Simulation summary

1. orthorhombic Cu5Ge (Cmmm): r²SCAN interband ε2 (3 eV) 8.2, interband ε2 (5 eV) 7.2
2. ScInSn (P21/c): r²SCAN field gradient Vzz (Sc) -1.46 ×10²¹ V/m², field gradient's asymmetry (Sc) 0.14, quadrupole coupling size (Sc) 7.78 MHz, highest NQR line (Sc) 1.66 MHz, field gradient Vzz (In) 14.1 ×10²¹ V/m², field gradient's asymmetry (In) 0.88
3. tetragonal YTeI (P4/nmm): PBEsol formation energy -1.3 eV/atom
4. rhombohedral LaNiRu2Ga4 (R-3m): r²SCAN nearest neighbours (Ni–Ga) 2.46 Å, nearest neighbours (Ru–Ga) 2.53 Å, nearest neighbours (La–Ga) 3.12 Å
5. Sm3Co6Sn5 (Immm): r²SCAN elastic constant (C44) 58.1 GPa, elastic constant (C55) 78.3 GPa, elastic constant (C66) 43.9 GPa
6. tetragonal CsNaPdH2 (I4mm), +1.5% biaxial strain in the (001) plane: PBEsol energy relative to the unstrained cell 1.125 meV/atom, mean in-plane stress, positive in tension 0.546 GPa
7. rhombohedral ordered Cd0.8Hg0.2S (R3m): PBEsol lowest optical phonon at the zone centre (negative if imaginary) 22.92 cm⁻¹, mean lattice thermal conductivity at 300 K 3.630 W/(m K), lattice thermal conductivity across the c axis at 300 K 4.404 W/(m K), mean lattice thermal conductivity at 300 K with a single isotope of each element 3.739 W/(m K)
8. rhombohedral La2N (R-3m): r2SCAN+rVV10 elastic constant (C11) 102 GPa, elastic constant (C12) 32.5 GPa, elastic constant (C13) 20.3 GPa, elastic constant (C33) 86.4 GPa, elastic constant (C44) 5.1 GPa, elastic constant (C14) -2.8 GPa